Simulation summary

Task: estimate the r2SCAN+U result for Zn2MnV3O8 (C2/m, no. 12).
Answer: first-order pressure coefficient of the electronic gap 3.9 meV/GPa, calculated V(dE_g/dV) -0.72 eV, calculated dE_g^dir/d ln V -0.62 eV, logarithmic derivative of the magnetic moment with respect to volume 0.23 and bulk modulus (K) 184 GPa

Q: What does r2SCAN+U give for low-temperature 2H-BaMnO3?
A: The first-order pressure coefficient of the electronic gap is 3.2 meV/GPa, the calculated V(dE_g/dV) is -0.24 eV, the calculated dE_g^dir/d ln V is -0.24 eV, the logarithmic derivative of the magnetic moment with respect to volume is 0.31 and the bulk modulus (K) is 75.0 GPa.

Task: estimate the r2SCAN+U result for VSi2O6 (C2/c).
Answer: first-order pressure coefficient of the electronic gap -4.4 meV/GPa, calculated V(dE_g/dV) 0.54 eV, calculated dE_g^dir/d ln V 0.58 eV, logarithmic derivative of the magnetic moment with respect to volume 0.40 and bulk modulus (K) 124 GPa

Q: What does r2SCAN+U give for Nd4V5Si4O22 (P-1, no. 2) (remark: 4f levels left out; 4f moments left out)?
A: The first-order pressure coefficient of the electronic gap is -15.0 meV/GPa, the calculated V(dE_g/dV) is 2.50 eV, the calculated dE_g^dir/d ln V is 1.53 eV, the logarithmic derivative of the magnetic moment with respect to volume is 0.09 and the bulk modulus (K) is 166 GPa.

Task: estimate the DFT (r2SCAN) result for Na2Cu3Ge4O12 (P-1, no. 2).
Answer: first-order pressure coefficient of the electronic gap 3.8 meV/GPa, calculated V(dE_g/dV) -0.20 eV, calculated dE_g^dir/d ln V -1.63 eV, logarithmic derivative of the magnetic moment with respect to volume -0.01 and bulk modulus (K) 52.1 GPa

Q: What does r2SCAN+rVV10 give for CrMoSe2S2 (P-6m2, no. 187)?
A: The first-order pressure coefficient of the electronic gap is -53.2 meV/GPa, the calculated V(dE_g/dV) is 1.91 eV, the calculated dE_g^dir/d ln V is -0.68 eV, the logarithmic derivative of the magnetic moment with respect to volume is 0.61 and the bulk modulus (K) is 35.8 GPa.

Q: What does r2SCAN+rVV10 give for hexagonal Na3Sb (P63/mmc, no. 194)?
A: The first-order pressure coefficient of the electronic gap is 127 meV/GPa, the calculated V(dE_g/dV) is -2.76 eV, the calculated dE_g^dir/d ln V is -2.76 eV and the bulk modulus (K) is 21.8 GPa.

Task: estimate the r2SCAN+U result for Ca3MnFe2O8 (P21, no. 4).
Answer: first-order pressure coefficient of the electronic gap 15.6 meV/GPa, calculated V(dE_g/dV) -2.40 eV, calculated dE_g^dir/d ln V -1.70 eV, logarithmic derivative of the magnetic moment with respect to volume 0.18 and bulk modulus (K) 154 GPa

Q: What does DFT (r2SCAN) give for NaBS2 (R-3c, no. 167)?
A: The first-order pressure coefficient of the electronic gap is -120 meV/GPa, the calculated V(dE_g/dV) is 2.54 eV, the calculated dE_g^dir/d ln V is 2.45 eV and the bulk modulus (K) is 21.2 GPa.

Q: What does DFT (r2SCAN) give for Ta2Pd3Se8 (Pbam, no. 55)?
A: The first-order pressure coefficient of the electronic gap is -98.3 meV/GPa, the calculated V(dE_g/dV) is 2.13 eV, the calculated dE_g^dir/d ln V is 1.33 eV and the bulk modulus (K) is 21.7 GPa.

Task: estimate the r2SCAN+U result for Sr2ZnNi2(PO4)4 (P1).
Answer: first-order pressure coefficient of the electronic gap 23.6 meV/GPa, calculated V(dE_g/dV) -1.70 eV, calculated dE_g^dir/d ln V -2.34 eV, logarithmic derivative of the magnetic moment with respect to volume 0.60 and bulk modulus (K) 72.0 GPa

Q: What does r2SCAN+rVV10 give for C6H8MnO4 (C2/c, no. 15)?
A: The first-order pressure coefficient of the electronic gap is -76.0 meV/GPa, the calculated V(dE_g/dV) is 2.01 eV, the calculated dE_g^dir/d ln V is 2.40 eV, the logarithmic derivative of the magnetic moment with respect to volume is 0.03 and the bulk modulus (K) is 26.5 GPa.

Q: What does r2SCAN+rVV10 give for C8H12Ag2N4O6S (C2/c, no. 15)?
A: The first-order pressure coefficient of the electronic gap is -99.7 meV/GPa, the calculated V(dE_g/dV) is 2.51 eV, the calculated dE_g^dir/d ln V is 2.51 eV and the bulk modulus (K) is 25.1 GPa.

Q: What does r2SCAN+rVV10 give for Cd3PCl3 (P-3m1, no. 164)?
A: The first-order pressure coefficient of the electronic gap is 29.8 meV/GPa, the calculated V(dE_g/dV) is -1.24 eV, the calculated dE_g^dir/d ln V is 0.46 eV and the bulk modulus (K) is 41.8 GPa.

Task: estimate the r2SCAN+U result for Ba3MnSb2O9 (C2/c, no. 15).
Answer: first-order pressure coefficient of the electronic gap -27.6 meV/GPa, calculated V(dE_g/dV) 3.01 eV, calculated dE_g^dir/d ln V 3.01 eV, logarithmic derivative of the magnetic moment with respect to volume 0.06 and bulk modulus (K) 109 GPa

Q: What does DFT (r2SCAN) give for YAuOTe (Cmme, no. 67)?
A: The first-order pressure coefficient of the electronic gap is -21.7 meV/GPa, the calculated V(dE_g/dV) is 1.79 eV, the calculated dE_g^dir/d ln V is 2.87 eV and the bulk modulus (K) is 82.6 GPa.